Computed values

compound & symmetry & method & unit cell volume (hexagonal axes, 12 atoms) [Å³] \\
\hline
neodymium copper oxide (NdCuO$_{2}$) & R$\bar{3}$m & DFT-r2SCAN & 206.8 \\